Y3Ag2Sn4 intermetallic (space group C2/m) by r2SCAN -> N(EF) with SOC 0.27 per eV per atom
gallium niobium tungsten oxide GaNbWO6 (space group P2_1) by r2SCAN -> total magnetic moment per atom 0.00 μB per atom
barium hafnium nitride Ba5Hf2N6 (space group P-1) by r2SCAN with spin–orbit coupling -> valence-band spin splitting Δv 0.00 meV, α (VB spin splitting) 0.00 eV Å, conduction-electron spin splitting 0.00 meV, k-linear conduction-band spin-splitting coefficient 0.00 eV Å
manganese palladium platinum oxide MnPd2PtO6 (space group Cmmm), (001) in-plane biaxial strain of +1.5% by PBEsol -> lowest q = 0 optical phonon frequency ν_opt (minus sign if imaginary) -108.6 cm-1